orthorhombic ScTmTeS2 in Imm2; r²SCAN; cell volume V 270.4 Å³; number of formula units Z 2; volume per atom 27.04 Å³
orthorhombic lithium indium sulfide; r²SCAN; cell volume 366.4 Å³; number of formula units Z 4
monoclinic osmium(VIII) oxide in C2/c; r²SCAN; volume of the conventional unit cell 322.8 Å³; number of atoms in the cell 20
tetragonal AlTlSb2 in P-4m2; vdW-DF-cx; volume of the unit cell (4 atoms) 134.4 Å³
tetragonal Ca4P2O in I4/mmm; PBEsol; conventional cell volume 297.1 Å³; number of formula units Z 2
CsCl-type InPd; r²SCAN; unit cell volume (2 atoms) 34.88 Å³
trigonal Rh3Ge2 in P-3m1; PBEsol; cell volume (Z = 1) 73.94 Å³
orthorhombic Be3HgS2Se2 in Pmm2; PBEsol; unit cell volume (8 atoms) 143.3 Å³